Calculated properties

r2SCAN+rVV10 run on LiCu3Se3 in I4/mmm finished: total spin moment per formula unit = 0.00 μB
r2SCAN meta-GGA run on MnCo3B2 in Fmm2 finished: total spin moment per formula unit = 6.61 μB
PBE0 run on Li2SrCaGa2N4 in P-1 finished: total spin moment per formula unit = 0.00 μB
r2SCAN+rVV10 run on RbAm2SbS8 in Cm finished: total spin moment per formula unit = 10.00 μB
r2SCAN meta-GGA run on KHg4As3 in R-3m finished: total spin moment per formula unit = 0.00 μB
r2SCAN meta-GGA run on Lu4Ti3O12 in P-1 finished: total spin moment per formula unit = 0.00 μB
r2SCAN meta-GGA run on Zr2WMn2Fe in Cmcm finished: total spin moment per formula unit = 0.00 μB
r2SCAN+rVV10 run on Rh2GeS5 in C2/c finished: total spin moment per formula unit = 0.00 μB
r2SCAN meta-GGA run on Cs2Cr3NpO12 in R3 (remark: the magnetic order is undecided) finished: total spin moment per formula unit = 3.00 μB
r2SCAN meta-GGA run on Pb2BiIr3O11 in Pn-3 finished: total spin moment per formula unit = 0.00 μB
r2SCAN+rVV10 run on Tl3W2Cl9 in R3m finished: total spin moment per formula unit = 0.00 μB
r2SCAN meta-GGA run on Hf2GeN4 in Fd-3m finished: total spin moment per formula unit = 0.00 μB